Calculated properties

Q: What does r2SCAN+rVV10 give for Ac2SI2 (R-3m)?
A: The cell volume V (hexagonal axes, 15 atoms) is 556.0 Å³ and the volume per atom is 37.07 Å³.

Task: estimate the r2SCAN meta-GGA result for Y2PtAl (P21/m).
Answer: conventional cell volume 187.5 Å³ and number of formula units Z 2

Q: What does r2SCAN meta-GGA give for TbFe2SiC (C2/c)?
A: The cell volume V is 1110 Å³ and the number of formula units Z is 16.

Q: What does DFT (PBE) give for InAuSb2 (P-4m2)?
A: The conventional cell volume (Z = 1) is 135.3 Å³.

Task: estimate the r2SCAN+rVV10 result for C4H12N4O7Zn (P-1).
Answer: cell volume 468.2 Å³ and number of atoms in the cell 56

Task: estimate the DFT-LDA result for ZrCuGe2 (P4/nmm).
Answer: cell volume 125.7 Å³ and number of atoms in the cell 8

Task: estimate the r2SCAN meta-GGA result for LiCu3Re6Te3S8 (R-3c).
Answer: volume of the conventional unit cell (hexagonal axes) 2850 Å³, number of formula units Z 6 and volume per atom 22.62 Å³

Task: estimate the SevenNet-0 (machine-learned potential) result for NiCuAl (P3m1).
Answer: unit cell volume (Z = 1) 37.53 Å³ and volume per atom 12.51 Å³

Task: estimate the DFT (PBEsol) result for body-centered cubic tantalum.
Answer: unit-cell volume (2 atoms) 35.32 Å³ and volume per atom 17.66 Å³

Q: What does DFT (PBEsol) give for W2Ti2Si3Ge (Pmm2)?
A: The unit cell volume is 116.9 Å³ and the number of formula units Z is 1.

Task: estimate the MS2 result for thallium lead iodide (Cmcm).
Answer: unit-cell volume 823.0 Å³, number of formula units Z 4 and volume per atom 41.15 Å³

Q: What does vdW-DF-cx give for Ca2Pd2Cd (Immm)?
A: The volume of the unit cell is 220.3 Å³ and the number of atoms in the cell is 10.

Task: estimate the DFT (PBE) result for GeHfO4 (Cmmm).
Answer: cell volume V (12 atoms) 135.2 Å³ and volume per atom 11.26 Å³

Task: estimate the r2SCAN+rVV10 result for CuInGeSe4 (I-4).
Answer: cell volume (Z = 2) 351.5 Å³

Task: estimate the r2SCAN meta-GGA result for Sr3Au2Sn (P4/mmm).
Answer: volume of the unit cell 175.8 Å³ and number of formula units Z 1

Task: estimate the HISS result for Ta3MoC4 (I4/mmm).
Answer: cell volume V (16 atoms) 171.1 Å³ and volume per atom 10.69 Å³

Q: What does r2SCAN meta-GGA give for Lu2S2Se (Immm)?
A: The unit cell volume (Z = 2) is 256.2 Å³.

Task: estimate the GAM result for Hg2Mg2STe3 (Pmmm).
Answer: unit cell volume 226.5 Å³, number of formula units Z 1 and volume per atom 28.31 Å³

Q: What does SCAN+rVV10 give for MoCd6 (Fm-3m)?
A: The cell volume (28 atoms) is 586.4 Å³ and the volume per atom is 20.94 Å³.

Task: estimate the PET-OMAD-S (machine-learned potential) result for MgZnHg4S5Se (Cm).
Answer: conventional cell volume 580.8 Å³ and number of formula units Z 2

Q: What does DFT (PBEsol) give for GeSi2C2Sn (Imm2)?
A: The volume of the conventional unit cell is 176.9 Å³ and the number of atoms in the cell is 12.

Task: estimate the r2SCAN+rVV10 result for K2LiEuCl6 (Fm-3m).
Answer: volume of the conventional unit cell 1084 Å³ and number of atoms in the cell 40

Task: estimate the r2SCAN+U result for tungsten dioxide (P63/mmc).
Answer: cell volume V 72.06 Å³ and number of formula units Z 2

Q: What does r2SCAN meta-GGA give for TiNi2Cu (P63/mmc)?
A: The cell volume is 96.56 Å³ and the number of formula units Z is 2.

Task: estimate the r2SCAN meta-GGA result for La2Pd3Zn14 (R-3m).
Answer: unit-cell volume (hexagonal axes, 57 atoms) 941.6 Å³

Task: estimate the DFT-LDA result for CdZn3TeSSe2 (Amm2).
Answer: unit cell volume (16 atoms) 383.8 Å³

Task: estimate the r2SCAN meta-GGA result for HfPdGe (P-6m2).
Answer: volume of the unit cell 50.39 Å³, number of formula units Z 1 and volume per atom 16.80 Å³

Task: estimate the HSE06 hybrid DFT result for Zr6C (P-31m).
Answer: unit cell volume 148.4 Å³, number of atoms in the cell 7 and volume per atom 21.20 Å³

Task: estimate the r2SCAN+rVV10 result for NaEu2Zn (P4/mmm).
Answer: cell volume 130.0 Å³ and number of formula units Z 1

Task: estimate the vdW-DF2 result for ZnN2F2 (C2/m).
Answer: volume of the conventional unit cell (Z = 2) 148.0 Å³ and volume per atom 14.80 Å³

Task: estimate the r2SCAN meta-GGA result for CaPt3CuB (P6/mmm).
Answer: volume of the unit cell 186.9 Å³ and number of atoms in the cell 12

Task: estimate the r2SCAN meta-GGA result for Hf4AsTe7 (P3m1).
Answer: volume of the unit cell (12 atoms) 371.5 Å³